Crystal  Symmetry  Theory  Remark  Result
NiFeO2(OH)  R3m  r²SCAN+U+rVV10  -  unit-cell volume (hexagonal axes, 18 atoms) 168.1 Å³
B2AlN3  I-4m2  PET-OMat-S (machine-learned potential)  -  cell volume (12 atoms) 88.57 Å³
Zr2TiVN4  I4/mmm  SevenNet-0 (machine-learned potential)  not the ground state  unit cell volume (Z = 2) 175.1 Å³
Heusler Mn2VGa  Fm-3m  rVV10  -  unit cell volume (16 atoms) 198.6 Å³; volume per atom 12.41 Å³
ScCd3  P6_3/mmc  r²SCAN  -  unit cell volume 169.2 Å³; number of formula units Z 2
NbGeW2Si2  Amm2  HSE06  -  conventional cell volume 179.1 Å³; number of atoms in the cell 12
Ca3AsClBr2  P4/mmm  PBEsol  -  unit-cell volume 196.0 Å³; number of atoms in the cell 7; volume per atom 28.00 Å³
CsMn3WSi8O24  P2  r²SCAN  -  unit cell volume 516.1 Å³; number of atoms in the cell 37; volume per atom 13.95 Å³
MnCo3Pt2Ni2  P-4m2  SevenNet-0 (machine-learned potential)  -  volume of the conventional unit cell (8 atoms) 99.19 Å³
Tl2In2IClBr2  P4mm  PET-OMat-S (machine-learned potential)  -  unit-cell volume 282.4 Å³; number of formula units Z 1
Pt7Ni2  P-31m  r²SCAN+rVV10  -  volume of the unit cell (9 atoms) 129.4 Å³
Pd3CuAg2O6  P2/m  rMS-RPBEl  -  volume of the unit cell 159.2 Å³; number of atoms in the cell 12